Task: estimate the r²SCAN result for GaMn8Nb3 in P3m1, no. 156.
Answer: formation energy -0.04 eV per atom

Q: What does r2SCAN+rVV10 give for AuBaSbSe3 in P21/m, no. 11?
A: The shear modulus is 19.8 GPa, the Young's modulus is 50.9 GPa, the Poisson ratio is 0.29, the density is 6.97 g/cm³, the hydrostatic bulk modulus is 37.0 GPa and the universal anisotropy index is 2.0.

Q: What does r2SCAN+U give for Mn3ZnO7 in R-3, no. 148 (remark: without LO-TO splitting)?
A: The highest zone-center phonon is 708 cm⁻¹.

Q: What does HSE give for ordered Rb0.5Cs0.5ScS2 in P-6m2, no. 187?
A: The calculated smallest direct gap is 3.610 eV.

Q: What does r²SCAN give for a substitutionally disordered alloy of (NbxTi1−x)2AlC (x = 0.75) in P63/mmc, no. 194?
A: The formation energy is -0.66 eV per atom.

Task: estimate the r²SCAN result for GaHf2P in Cmcm, no. 63.
Answer: volume 18.2 Å³ per atom

Q: What does HSE06+D3 give for half-Heusler BiPdEr?
A: The bulk modulus is 103 GPa.

Q: What does r2SCAN+D3(BJ) give for Nb2Re2S7Te in Pm (+0.5% uniaxial strain along [010]) (remark: doubtful: two programs disagree under rVV10)?
A: The electron effective mass is 1.47 electron masses.